At the r2SCAN+U level, FeRhF6 in P-31c shows an average iron spin moment with its induced spin polarisation included of 5 μB.
According to r2SCAN+U+rVV10, LiTiI4 in P2/m has an average titanium spin moment with its induced spin polarisation included of 1 μB.